Calculated properties

Compound	Symmetry	Theory	Result
Ca<sub>2</sub>In<sub>2</sub>S<sub>5</sub>	P-3m1	r²SCAN+rVV10	shear elastic modulus 17.4 GPa; modulus of elasticity 46.0 GPa; Poisson coefficient 0.32; theoretical density 3.48 g cm⁻³; incompressibility K 41.3 GPa; universal anisotropy factor A<sub>U</sub> 0.75
magnesium thioaluminate (MgAl<sub>2</sub>S<sub>4</sub>)	Fd-3m	DFT-r2SCAN	shear elastic modulus 40 GPa; modulus of elasticity 103 GPa